DFT results

formula & symmetry & system & method & remark & result \\
\hline
Ag$_{2}$BaS$_{2}$ & Pnma, #62 & - & r2SCAN meta-GGA & - & electron effective mass along b 0.21 m₀; electron effective mass along c 0.30 m₀; conduction-band effective mass along a 0.32 m₀ \\
Ag$_{3}$BiO$_{4}$ & P$\bar{4}$3n, #218 & - & r2SCAN meta-GGA & - & average Ag Bader charge 0.78 e; average Bi Bader charge 1.85 e; average O Bader charge -1.05 e \\
Mg$_{2}$Sr$_{3}$ & P4/mmm, #123 & - & r2SCAN meta-GGA & - & bulk modulus K 18 GPa \\
C$_{13}$H$_{17}$ClN$_{4}$O$_{4}$ & P2$_{1}$, #4 & - & r2SCAN+rVV10 & - & effective mass of conduction electrons along a direction inclined 11° to the reciprocal lattice vector a* 4.6 m₀; electron effective mass along a direction 11° from [001] 11 m₀ \\
Rh2Ni3 & I4/mmm & - & SOGGA & - & heat of formation 0.07 eV/atom \\
CoGeY & Pnma, #62 & - & r2SCAN meta-GGA & - & zz component of the Ge electric-field-gradient tensor in its principal axis system -4.36 ×10²¹ V/m²; germanium electric field gradient (EFG) asymmetry parameter 0.44; unsigned quadrupole coupling constant (QCC) of Ge 20.7 MHz; Ge NQR frequency ν$_{NQR}$ (highest line) 3.39 MHz \\
In$_{4}$Sn$_{3}$ & R$\bar{3}$m, #166 & - & HSE06 hybrid DFT & - & computed bandgap energy 0.00 eV \\
KNd(SO4)2·H2O & P21/c & - & r2SCAN meta-GGA & - & volume 12.9 Å^3/atom \\
MnNi2Cu & P4/mmm & - & r2SCAN meta-GGA & - & heat of formation -0.11 eV/atom \\
Cs$_{3}$F$_{6}$Gd & I4/m, #87 & - & r2SCAN meta-GGA & - & zz component of the Gd electric-field-gradient tensor in its principal axis system 1.31 ×10²¹ V/m²; gadolinium electric field gradient (EFG) asymmetry parameter 0.00; unsigned quadrupole coupling constant (QCC) of Gd 40.2 MHz; Gd NQR frequency ν$_{NQR}$ (highest line) 20.1 MHz \\
AsMnNi$_{14}$ & P4/mmm, #123 & - & r2SCAN meta-GGA & - & volume 10.9 Å^3/atom \\
Ru$_{5}$ZnZr$_{6}$ & Immm, #71 & - & r2SCAN meta-GGA & - & zz component of the Zn electric-field-gradient tensor in its principal axis system -0.47 ×10²¹ V/m²; zinc electric field gradient (EFG) asymmetry parameter 0.22; unsigned quadrupole coupling constant (QCC) of Zn 1.37 MHz; Zn NQR frequency ν$_{NQR}$ (highest line) 0.408 MHz \\
HfMoO$_{8}$Ta$_{2}$ & P2/m, #10 & 2/2 SL & DFT-LDA & - & near-Fermi-level density of states (DOS, window half-width ≈ 0.4 eV) 0.232 states/eV per atom \\
rock-salt MgSe & Fm-3m & As on Se's site & r2SCAN with HSE06 band edges & further charges may be stable & FWHM at 300 K of the luminescence from electron capture by a centre of charge 0 0.42 eV \\
InNiPr & P$\bar{6}$2m, #189 & - & r2SCAN meta-GGA & - & maximum ρλ over the transport axes 22.6 ×10⁻¹⁶ Ω m² \\
Br$_{8}$In$_{2}$RbTl & I$\bar{4}$, #82 & - & r2SCAN+rVV10 & - & m* of holes parallel to the (001) plane 3.6 m₀; m$_{h}$* (∥ c) 8.3 m₀ \\